Simulation summary

crystal & space group & method & result \\
\hline
AgCuSb$_{2}$ & P$\bar{3}$m1 & WC & cell volume (4 atoms) 84.13 Å³ \\
LiO$_{2}$I & Cmcm & HSE06+D3(BJ) & cell volume (16 atoms) 243.3 Å³ \\
strontium carbide-I & - & PBE & cell volume 116.1 Å³; number of atoms in the cell 6 \\
SrLaRu$_{2}$Pb$_{2}$ & P4mm & HSE06 & cell volume 158.7 Å³; number of formula units Z 1 \\
Nb$_{2}$V$_{3}$Al & R$\bar{3}$m & r2SCAN & cell volume (hexagonal axes) 274.0 Å³; number of formula units Z 3 \\
Pt$_{2}$Ag & P$\bar{3}$m1 & BLYP & cell volume (Z = 1) 51.44 Å³ \\
ZrPt & Pmma & PET-OMat-S (machine-learned potential) & cell volume 73.70 Å³; number of atoms in the cell 4 \\
ZrCu$_{12}$ & I4/mmm & r2SCAN & cell volume (Z = 2) 325.0 Å³ \\
CaMgZnSi$_{2}$ & I$\bar{4}$m2 & HSE06 & cell volume 197.5 Å³; number of atoms in the cell 10 \\
NaMgGe & P4/nmm & PBE & cell volume (Z = 2) 145.0 Å³ \\
eitelite Na$_{2}$Mg(CO$_{3}$)$_{2}$ & - & r2SCAN & cell volume (hexagonal axes) 341.9 Å³; number of atoms in the cell 33 \\
wurtzite zinc selenide & - & PET-MAD-S 1.6 (machine-learned potential) & cell volume 91.19 Å³; number of atoms in the cell 4 \\
BaB$_{2}$HfO$_{6}$ & R$\bar{3}$ & MACE-MPA-0+D3(BJ) (machine-learned potential) & cell volume (hexagonal axes) 393.4 Å³; number of formula units Z 3; volume per atom 13.11 Å³ \\
CdPbSnSe$_{2}$Te & Imm2 & PET-OMat-S (machine-learned potential) & cell volume 347.8 Å³; number of formula units Z 2 \\
2M-WS2 & C2/m & r2SCAN+rVV10 & cell volume 219.8 Å³; number of atoms in the cell 12 \\
RbScSbH & P3m1 & WC & cell volume 121.0 Å³; number of formula units Z 1 \\
ordered Cs$_{0.5}$K$_{0.5}$HF$_{2}$ & I422 & PET-MAD-S 1.6 (machine-learned potential) & cell volume (16 atoms) 258.7 Å³ \\
YInAlN$_{3}$ & P3m1 & PBEsol & cell volume (Z = 1) 70.42 Å³ \\
Y3Pd2Sn3 & P-62m & r2SCAN & cell volume 188.5 Å³; number of atoms in the cell 8; volume per atom 23.57 Å³ \\
Sc$_{2}$PtGa & P4/mmm & LDA & cell volume (Z = 1) 68.61 Å³ \\
PtVSi & P6$_{3}$/mmc & CHGNet 0.3.0 (machine-learned potential) & cell volume (Z = 2) 84.14 Å³; volume per atom 14.02 Å³ \\
Ba$_{2}$TbNbO$_{6}$ & I4/m & RPBE & cell volume (20 atoms) 318.0 Å³ \\
Zr$_{4}$N$_{3}$ & P4/mmm & PBEsol & cell volume (21 atoms) 283.3 Å³; volume per atom 13.49 Å³ \\
Si3Ge5 & Pm & GFN1-xTB (tight binding) & cell volume 374.8 Å³; number of formula units Z 2 \\
CaMg$_{3}$Zn & I4mm & SevenNet-0 (machine-learned potential) & cell volume (Z = 2) 256.4 Å³ \\
CdGa$_{2}$SiO$_{6}$ & R3 & r2SCAN & cell volume (hexagonal axes, Z = 3) 298.1 Å³ \\
lithium metagermanate & Cmc2$_{1}$ & MACE-MPA-0+D3(BJ) (machine-learned potential) & cell volume 257.8 Å³; number of atoms in the cell 24; volume per atom 10.74 Å³ \\
ordered Sr$_{0.5}$Ca$_{2.5}$GeO & I4/mmm & HSE06 & cell volume (20 atoms) 435.5 Å³ \\
CdHgZnS$_{3}$ & Cm & PET-OMAD-S (machine-learned potential) & cell volume 274.6 Å³; number of atoms in the cell 12; volume per atom 22.89 Å³ \\
NaLiO & P2$_{1}$3 & r2SCAN & cell volume 135.8 Å³; number of atoms in the cell 12 \\
MoFeAl & I4mm & PBEsol & cell volume 77.13 Å³; number of formula units Z 2 \\
ordered Mg$_{0.25}$Hg$_{0.5}$Zn$_{0.25}$S & R3m & HISS & cell volume (hexagonal axes) 555.7 Å³; number of atoms in the cell 24 \\